Formula & Symmetry & Case & experimental value & Theory & Result \\
\hline
lepidocrocite (iron(III) oxide-hydroxide) & Cmc2$_1$ & - & - & r²SCAN+U+rVV10 & rms displacement of Fe along the a axis at 298 K 0.070 angstrom; root-mean-square displacement of iron atoms along b at 298 K 0.081 angstrom; root mean square atomic displacement (Fe, ∥ c, 298 K) 0.064 angstrom; rms displacement of O along the a axis at 298 K 0.082 angstrom; root-mean-square displacement of oxygen atoms along b at 298 K 0.083 angstrom; root mean square atomic displacement (O, ∥ c, 298 K) 0.078 angstrom \\
cubic HfO$_2$(111)/cubic GaN(110) stack & - & - & the interface of GaN with HfO2: valence band offset = 0.5 eV (GaN's edge is the higher, ALD HfO2, XPS), conduction band offset = 1.7 eV (HfO2's edge is the higher, ALD HfO2, XPS) & r²SCAN+rVV10 with HSE06 band edges & VBO (HfO$_2$ − GaN) -1.10 eV; CBO (HfO$_2$ − GaN) 1.33 eV \\
Ga$_5$N$_2$PAs$_2$ & R3m & - & - & PET-MAD-S 1.6 (machine-learned potential) & formation energy per atom -0.2 eV atom⁻¹ \\
Sr2ZnO3 & Pnma & Sr on Zn's site & - & r²SCAN with HSE06 band edges & zero-phonon line for electron capture in charge state +1 3.71 eV; relaxation energy for electron capture in charge state +1 0.86 eV; average phonon energy for electron capture in charge state +1 45 meV; Huang–Rhys factor S (lower bound, electron capture, q = +1) 18.9; classical NMP barrier (e⁻ capture, initial charge state +1) 2.36 eV; emission peak energy for radiative electron capture in charge state +1 2.85 eV \\